Computed values

Compound & Symmetry & Method & Result \\
\hline
Cs$_3$MgH$_5$ & I4/mcm & DFT-r2SCAN & electrons per atom (filled shells, Cs 5p) 6.0; band centre from the valence band top (filled shells, Cs 5p) -8.63 eV; electrons per atom (filled shells, H 1s) 1.6; band centre from the valence band top (filled shells, H 1s) -1.73 eV \\
Fe$_2$CrTi$_3$(PO$_4$)$_6$ & P1 & r2SCAN+U & electrons per atom (filled shells, P 3p) 1.0; band centre from the valence band top (filled shells, P 3p) -7.80 eV; electrons per atom (filled shells, O 2p) 5.0; band centre from the valence band top (filled shells, O 2p) -5.57 eV \\
Sr2CaO3 & P-3m1 & DFT-r2SCAN & electrons per atom (filled shells, O 2p) 5.4; band centre from the valence band top (filled shells, O 2p) -0.86 eV \\
FrGa(SeO$_4$)$_2$ & C2/m & DFT-r2SCAN & electrons per atom (filled shells, O 2p) 4.9; band centre from the valence band top (filled shells, O 2p) -2.20 eV \\
BaHg$_2$Tl$_2$ & P4$_2$/mnm & DFT-r2SCAN & electrons per atom (filled shells, Ba 5p) 6.0; band centre from the Fermi level (filled shells, Ba 5p) -14.39 eV; electrons per atom (filled shells, Hg 5d) 9.9; band centre from the Fermi level (filled shells, Hg 5d) -7.52 eV; electrons per atom (filled shells, Tl 6s) 1.6; band centre from the Fermi level (filled shells, Tl 6s) -6.05 eV \\
CrPtZn$_2$ & Fm$\bar{3}$m & DFT-r2SCAN & electrons per atom (filled shells, Cr 3d) 5.2; band centre from the Fermi level (filled shells, Cr 3d) -1.92 eV; electrons per atom (filled shells, Pt 5d) 9.3; band centre from the Fermi level (filled shells, Pt 5d) -3.60 eV; electrons per atom (filled shells, Zn 3d) 10; band centre from the Fermi level (filled shells, Zn 3d) -7.47 eV \\
Ca$_2$NpMoO$_6$ & P2$_1$/c & r2SCAN+U & electrons per atom (filled shells, O 2p) 4.9; band centre from the valence band top (filled shells, O 2p) -3.72 eV \\
AgIrAsO$_6$ & P$\bar{3}$1c & DFT-r2SCAN & electrons per atom (filled shells, Ag 4d) 9.6; band centre from the Fermi level (filled shells, Ag 4d) -2.19 eV; electrons per atom (filled shells, Ir 5d) 6.2; band centre from the Fermi level (filled shells, Ir 5d) -4.65 eV; electrons per atom (filled shells, As 4s) 0.7; band centre from the Fermi level (filled shells, As 4s) -10.04 eV \\
Mg4Pt2AlGe & P-6m2 & DFT-r2SCAN & electrons per atom (filled shells, Pt 5d) 9.2; band centre from the Fermi level (filled shells, Pt 5d) -4.16 eV; electrons per atom (filled shells, Al 3p) 3.0; band centre from the Fermi level (filled shells, Al 3p) -3.15 eV; electrons per atom (filled shells, Ge 4s) 1.6; band centre from the Fermi level (filled shells, Ge 4s) -9.28 eV \\
NiThI & C2/m & r2SCAN+rVV10 & electrons per atom (filled shells, Ni 3d) 8.8; band centre from the Fermi level (filled shells, Ni 3d) -2.25 eV; electrons per atom (filled shells, Th 6d) 2.8; band centre from the Fermi level (filled shells, Th 6d) -2.79 eV; electrons per atom (filled shells, Th 5f) 0.5; band centre from the Fermi level (filled shells, Th 5f) -2.23 eV \\
Sr$_5$Zn$_2$Bi$_5$ & C2/m & r2SCAN+rVV10 & electrons per atom (filled shells, Zn 3d) 10; band centre from the Fermi level (filled shells, Zn 3d) -7.99 eV; electrons per atom (filled shells, Bi 6s) 1.8; band centre from the Fermi level (filled shells, Bi 6s) -11.09 eV; electrons per atom (filled shells, Bi 6p) 4.5; band centre from the Fermi level (filled shells, Bi 6p) -2.43 eV \\
Na$_2$Y$_2$NpSe$_6$ & C2/m & r2SCAN+rVV10 & electrons per atom (filled shells, Y 4d) 1.8; electrons per atom (filled shells, Np 6d) 2.3; electrons per atom (filled shells, Np 5f) 3.9; band centre from the valence band top (filled shells, Np 5f) -0.47 eV; electrons per atom (filled shells, Se 4p) 4.7; band centre from the valence band top (filled shells, Se 4p) -1.56 eV \\
ordered K$_{1.5}$Li$_{0.5}$PbO$_3$ & C2/m & DFT-r2SCAN & electrons per atom (filled shells, O 2p) 5.0; band centre from the valence band top (filled shells, O 2p) -1.09 eV \\
CsKCaBr$_4$ & I4mm & r2SCAN+rVV10 & electrons per atom (filled shells, Cs 5p) 6.0; band centre from the valence band top (filled shells, Cs 5p) -6.53 eV; electrons per atom (filled shells, K 3p) 6.0; band centre from the valence band top (filled shells, K 3p) -12.35 eV; electrons per atom (filled shells, Br 4p) 5.8; band centre from the valence band top (filled shells, Br 4p) -0.99 eV \\
CoFeS3 & Cmc21 & DFT-r2SCAN & electrons per atom (filled shells, Co 3d) 7.8; band centre from the Fermi level (filled shells, Co 3d) -2.23 eV; electrons per atom (filled shells, Fe 3d) 6.8; band centre from the Fermi level (filled shells, Fe 3d) -1.83 eV; electrons per atom (filled shells, S 3p) 4.4; band centre from the Fermi level (filled shells, S 3p) -5.02 eV \\
CaRh6Sn3Si & P-6m2 & DFT-r2SCAN & electrons per atom (filled shells, Rh 4d) 8.5; band centre from the Fermi level (filled shells, Rh 4d) -2.37 eV; electrons per atom (filled shells, Sn 5s) 1.4; band centre from the Fermi level (filled shells, Sn 5s) -7.93 eV; electrons per atom (filled shells, Sn 5p) 2.7; band centre from the Fermi level (filled shells, Sn 5p) -3.36 eV \\
Cs3NaTh2Te6 & C2/m & r2SCAN+rVV10 & electrons per atom (filled shells, Cs 5p) 6.0; band centre from the valence band top (filled shells, Cs 5p) -8.53 eV; electrons per atom (filled shells, Th 6d) 2.4; electrons per atom (filled shells, Th 5f) 0.6; band centre from the valence band top (filled shells, Th 5f) -0.96 eV; electrons per atom (filled shells, Te 5s) 1.7 \\
K$_3$Na$_2$HgF$_9$ & P$\bar{3}$m1 & DFT-r2SCAN & electrons per atom (filled shells, K 3p) 6.0; band centre from the valence band top (filled shells, K 3p) -10.56 eV; electrons per atom (filled shells, Hg 5d) 9.3; band centre from the valence band top (filled shells, Hg 5d) -6.40 eV; electrons per atom (filled shells, F 2p) 5.7; band centre from the valence band top (filled shells, F 2p) -2.03 eV \\
BaMnPuO$_6$ & P$\bar{3}$1c & r2SCAN+U & electrons per atom (filled shells, Pu 5f) 4.7; band centre from the valence band top (filled shells, Pu 5f) -1.89 eV; electrons per atom (filled shells, O 2p) 4.7; band centre from the valence band top (filled shells, O 2p) -2.66 eV \\
Ba$_3$Lu$_4$O$_9$ & R3 & DFT-r2SCAN & electrons per atom (filled shells, O 2p) 5.1; band centre from the valence band top (filled shells, O 2p) -1.73 eV \\
Ta$_5$Ru$_6$In & P2/m & DFT-r2SCAN & electrons per atom (filled shells, In 5p) 2.4; band centre from the Fermi level (filled shells, In 5p) -4.03 eV \\
Y$_2$PdCu & P4/mmm & DFT-r2SCAN & electrons per atom (filled shells, Y 4d) 2.1; band centre from the Fermi level (filled shells, Y 4d) -2.17 eV; electrons per atom (filled shells, Pd 4d) 9.3; band centre from the Fermi level (filled shells, Pd 4d) -3.41 eV; electrons per atom (filled shells, Cu 3d) 9.7; band centre from the Fermi level (filled shells, Cu 3d) -3.14 eV \\
AuTaS3 & Pnma & DFT-r2SCAN & electrons per atom (filled shells, Au 5d) 9.5; band centre from the valence band top (filled shells, Au 5d) -3.98 eV; electrons per atom (filled shells, Ta 5d) 3.6; electrons per atom (filled shells, S 3p) 4.5; band centre from the valence band top (filled shells, S 3p) -3.44 eV \\
LiAg$_2$NpS$_4$ & P2/m & DFT-r2SCAN & electrons per atom (filled shells, Ag 4d) 9.8; band centre from the Fermi level (filled shells, Ag 4d) -3.65 eV; electrons per atom (filled shells, Np 6d) 2.5; electrons per atom (filled shells, Np 5f) 4.0; band centre from the Fermi level (filled shells, Np 5f) -1.54 eV; electrons per atom (filled shells, S 3p) 4.7 \\
Ca$_3$BiP & P4/mbm & r2SCAN+rVV10 & electrons per atom (filled shells, Bi 6s) 1.8; band centre from the valence band top (filled shells, Bi 6s) -9.97 eV; electrons per atom (filled shells, Bi 6p) 4.9; band centre from the valence band top (filled shells, Bi 6p) -1.37 eV; electrons per atom (filled shells, P 3p) 5.0; band centre from the valence band top (filled shells, P 3p) -2.07 eV \\
Ti$_7$TaC$_8$ & Fm$\bar{3}$m & DFT-r2SCAN & electrons per atom (filled shells, Ti 3d) 2.7; electrons per atom (filled shells, Ta 5d) 3.7; electrons per atom (filled shells, C 2p) 3.4; band centre from the Fermi level (filled shells, C 2p) -3.47 eV \\
Sc$_2$AgAl$_3$ & P$\bar{6}$m2 & DFT-r2SCAN & electrons per atom (filled shells, Sc 3d) 1.9; band centre from the Fermi level (filled shells, Sc 3d) -1.59 eV; electrons per atom (filled shells, Ag 4d) 9.7; band centre from the Fermi level (filled shells, Ag 4d) -5.47 eV; electrons per atom (filled shells, Al 3p) 2.5; band centre from the Fermi level (filled shells, Al 3p) -2.82 eV \\
CdNp$_2$F$_{11}$ & Ibam & r2SCAN+U & electrons per atom (filled shells, Cd 4d) 9.9; band centre from the Fermi level (filled shells, Cd 4d) -6.86 eV; electrons per atom (filled shells, Np 6d) 1.2; band centre from the Fermi level (filled shells, Np 6d) -4.96 eV; electrons per atom (filled shells, Np 5f) 3.4; band centre from the Fermi level (filled shells, Np 5f) -2.07 eV \\
V$_4$Ga$_2$CN & P$\bar{3}$m1 & DFT-r2SCAN & electrons per atom (filled shells, V 3d) 3.8; band centre from the Fermi level (filled shells, V 3d) -2.65 eV; electrons per atom (filled shells, Ga 4s) 1.1; band centre from the Fermi level (filled shells, Ga 4s) -6.81 eV; electrons per atom (filled shells, Ga 4p) 2.3; band centre from the Fermi level (filled shells, Ga 4p) -3.63 eV \\
Y2Ru2Ge2C & C2/m & DFT-r2SCAN & electrons per atom (filled shells, Ge 4p) 2.9; band centre from the Fermi level (filled shells, Ge 4p) -3.38 eV; electrons per atom (filled shells, C 2p) 3.0; band centre from the Fermi level (filled shells, C 2p) -4.61 eV \\
C$_{18}$H$_{20}$Cd$_2$N$_{10}$O$_{12}$ & P$\bar{1}$ & r2SCAN+rVV10 & electrons per atom (filled shells, Cd 4d) 10; band centre from the valence band top (filled shells, Cd 4d) -6.07 eV; electrons per atom (filled shells, C 2p) 2.4; band centre from the valence band top (filled shells, C 2p) -5.49 eV; electrons per atom (filled shells, O 2p) 4.8; band centre from the valence band top (filled shells, O 2p) -3.02 eV \\
Cs$_2$NiSb$_2$ & Cmcm & r2SCAN+rVV10 & electrons per atom (filled shells, Cs 5p) 6.0; band centre from the valence band top (filled shells, Cs 5p) -9.76 eV; electrons per atom (filled shells, Ni 3d) 9.0; band centre from the valence band top (filled shells, Ni 3d) -0.92 eV; electrons per atom (filled shells, Sb 5s) 1.7; band centre from the valence band top (filled shells, Sb 5s) -8.88 eV \\